Simulation summary

According to r2SCAN, monoclinic Y-Hf-Au compound Y2HfAu6 [C2/m] has an electric field gradient Vzz at Y of 2.32 ×10²¹ V/m² and an yttrium electric field gradient (EFG) asymmetry parameter of 0.56.
According to r2SCAN, tetragonal InGe2TaO8 [I-4m2] has an electric field gradient Vzz at In of 13.4 ×10²¹ V/m², an indium electric field gradient (EFG) asymmetry parameter of 0.00, a magnitude of e²qQ/h at the In site of 251 MHz, a highest zero-field quadrupole resonance frequency of the In nuclei of 41.8 MHz, an electric field gradient Vzz at Ta of 13.5 ×10²¹ V/m² and a tantalum electric field gradient (EFG) asymmetry parameter of 0.00.
At the r2SCAN+rVV10 level, La2NF2 [P-3m1] shows an electric field gradient Vzz at La of -0.31 ×10²¹ V/m², a lanthanum electric field gradient (EFG) asymmetry parameter of 0.00, a magnitude of e²qQ/h at the La site of 1.54 MHz, a highest zero-field quadrupole resonance frequency of the La nuclei of 0.331 MHz, an electric field gradient Vzz at N of 0.12 ×10²¹ V/m² and a nitrogen electric field gradient (EFG) asymmetry parameter of 0.00.
According to r2SCAN, trigonal silver zinc rhodium fluoride AgZnRhF6 [P-31c] has an electric field gradient Vzz at Rh of -2.21 ×10²¹ V/m², a rhodium electric field gradient (EFG) asymmetry parameter of 0.00, an electric field gradient Vzz at F of 12.3 ×10²¹ V/m² and a fluorine electric field gradient (EFG) asymmetry parameter of 0.86.
According to r2SCAN+U, monoclinic Pb2Cu(BO3)2 [P21/c] has an electric field gradient Vzz at B of 2.63 ×10²¹ V/m², a boron electric field gradient (EFG) asymmetry parameter of 0.10, a magnitude of e²qQ/h at the B site of 2.59 MHz and a highest zero-field quadrupole resonance frequency of the B nuclei of 1.30 MHz.
According to r2SCAN, tetragonal SrCaYBiO6 [P-4n2] has an electric field gradient Vzz at Sr of 9.07 ×10²¹ V/m², a strontium electric field gradient (EFG) asymmetry parameter of 0.87, a magnitude of e²qQ/h at the Sr site of 66.9 MHz, a highest zero-field quadrupole resonance frequency of the Sr nuclei of 10.4 MHz, an electric field gradient Vzz at Ca of 5.90 ×10²¹ V/m² and a calcium electric field gradient (EFG) asymmetry parameter of 0.62.
At the r2SCAN level, monoclinic Ni-Pt compound NiPt5 [C2/m] shows an electric field gradient Vzz at Ni of 2.52 ×10²¹ V/m², a nickel electric field gradient (EFG) asymmetry parameter of 0.10, a magnitude of e²qQ/h at the Ni site of 9.87 MHz and a highest zero-field quadrupole resonance frequency of the Ni nuclei of 4.94 MHz.
At the r2SCAN+rVV10 level, monoclinic Cs2MoO2S2 [C2/c] shows an electric field gradient Vzz at Cs of 3.72 ×10²¹ V/m², a cesium electric field gradient (EFG) asymmetry parameter of 0.57, a magnitude of e²qQ/h at the Cs site of 0.309 MHz, a highest zero-field quadrupole resonance frequency of the Cs nuclei of 0.064 MHz, an electric field gradient Vzz at Mo of -3.39 ×10²¹ V/m² and a molybdenum electric field gradient (EFG) asymmetry parameter of 1.
According to r2SCAN+U, CuMg30VO32 [Pmmm] has an electric field gradient Vzz at Cu of 4.94 ×10²¹ V/m², a copper electric field gradient (EFG) asymmetry parameter of 0.30, a magnitude of e²qQ/h at the Cu site of 26.3 MHz, a highest zero-field quadrupole resonance frequency of the Cu nuclei of 13.3 MHz, an electric field gradient Vzz at V of 7.47 ×10²¹ V/m² and a vanadium electric field gradient (EFG) asymmetry parameter of 0.82.
At the r2SCAN+rVV10 level, orthorhombic cesium silver iodide Cs2AgI5 [Fmmm] shows an electric field gradient Vzz at Cs of -3.45 ×10²¹ V/m², a cesium electric field gradient (EFG) asymmetry parameter of 0.87, a magnitude of e²qQ/h at the Cs site of 0.286 MHz, a highest zero-field quadrupole resonance frequency of the Cs nuclei of 0.056 MHz, an electric field gradient Vzz at Ag of -15.5 ×10²¹ V/m² and a silver electric field gradient (EFG) asymmetry parameter of 0.10.
At the r2SCAN+rVV10 level, rhombohedral lanthanum yttrium selenide La3Y2Se6 [R-3m] shows an electric field gradient Vzz at Y of 4.13 ×10²¹ V/m² and an yttrium electric field gradient (EFG) asymmetry parameter of 0.00.
At the r2SCAN level, orthorhombic Sc-Ru-Ir-Ga compound Sc2RuIrGa4 [Amm2] shows an electric field gradient Vzz at Ru of 2.74 ×10²¹ V/m², a magnitude of e²qQ/h at the Ru site of 30.5 MHz and a highest zero-field quadrupole resonance frequency of the Ru nuclei of 8.87 MHz.